Computed values

Formula & Space group & Method & Energy barrier for interlayer sliding [meV Å⁻²] & Energy barrier for interlayer sliding at the more resistant gap if two exist [meV Å⁻²] \\
\hline
Nb$_{3}$MoSe$_{8}$ & P6$_{3}$/mmc & r²SCAN+rVV10 & 2.46 & 2.46 \\